Simulation summary

Calculations on the Mn3Mo2Si (10-10) surface in P63/mmc with r2SCAN+rVV10 yield a specific surface energy of 2.72 J m-2.

With r2SCAN, we obtain for the Pd4Sr2As3 (118) surface in I-4m2 a specific surface energy of 0.93 J m-2.

With r2SCAN, we obtain for the (100) surface of Ba2CaMoO6 in Fm-3m a specific surface energy of 1.00 J m-2.

With r2SCAN, we obtain for the AlInRh4Sc2 (101) surface in P4/mmm (outermost layer a half layer of Sc, subsurface Rh) a specific surface energy of 2.08 J m-2.

With r2SCAN, we obtain for the (310) surface of Ti4Ni4Ge7 in I4/mmm (no spin) a specific surface energy of 1.60 J m-2.

With LDA, we obtain for the ordered Cd0.5Hg0.5S (11-20) surface in R3m (8.3 Å thick layer) (remark: doubtful: it includes the strain energy of another functional's geometry) a specific surface energy of 0.41 J m-2.

With r2SCAN, we obtain for the SrZrP2O8 (011) surface in P-1 (outermost layer O (out of 3 O), subsurface 2 O (out of 3 O) and O) a specific surface energy of 0.65 J m-2.

Calculations on the Ti5ScN4 (001) surface in C2/m (outermost layer a half layer of Ti, subsurface Ti and N) with r2SCAN yield a specific surface energy of 2.54 J m-2.

Calculations on the TbNaO2 (10-17) surface in R-3m with r2SCAN yield a specific surface energy of 0.89 J m-2.

With r2SCAN, we obtain for the Os2ThP2 (22-1) surface in C2/c a specific surface energy of 1.31 J m-2.

Calculations on the (011) surface of BaTaO2N in Pmc21 with r2SCAN+rVV10 yield a specific surface energy of 1.42 J m-2.

Calculations on the AlAu2U (010) surface in Pnma (outermost layer a half layer of UAl, subsurface Au) with r2SCAN yield a specific surface energy of 1.50 J m-2.

Calculations on the Fe2YLaCGe2 (010) surface in Cm (6.0 Å thick layer) with PBEsol yield a specific surface energy of 1.99 J m-2.

Calculations on the marcasite-type CoN2 (101) surface with r2SCAN yield a specific surface energy of 1.07 J m-2.

Calculations on the Mn4NbHf (21-30) surface in P63mc with PBEsol yield a specific surface energy of 3.12 J m-2.

Calculations on the CaC2-III (111) surface in C2/m with r2SCAN+rVV10 yield a specific surface energy of 0.59 J m-2.